Computed values

r2SCAN meta-GGA predicts that the Hf-Rh-Au compound HfRh2Au (P4/mmm) has a nearest neighbours (Hf–Rh) of 2.79 Å and a nearest neighbours (Rh–Au) of 2.79 Å.